Simulation summary

Fe4Pt5 [I4/mmm] / PBEsol / unit cell volume 245.8 Å³ / number of atoms in the cell 18 / volume per atom 13.66 Å³
Cr$_3$Ga [Pm$\bar{3}$n, No. 223] / PBEsol / unit cell volume 93.91 Å³ / number of atoms in the cell 8
LiMn5Ge2 [I-42d] / PBE / unit cell volume 388.5 Å³ / number of formula units Z 4
HfRe2 [P63/mmc] / r²SCAN / unit cell volume 205.2 Å³ / number of formula units Z 4